Simulation summary

intermetallic Zr₂TiZn₅ [I4/mmm] by r2SCAN meta-GGA => electric field gradient Vzz at Zr 1.76 ×10²¹ V/m², η of the EFG at Zr 0.00, unsigned quadrupole coupling constant (QCC) of Zr 7.48 MHz, highest Zr NQR frequency 2.24 MHz, electric field gradient Vzz at Ti -3.14 ×10²¹ V/m², η of the EFG at Ti 0.00
Mg2HfNb3N6 [C2/m] by r2SCAN meta-GGA => spectral width of the hyperbolic regime 0.57 eV, mean ε2 over 800–2500 nm (interband only, no Drude term) 23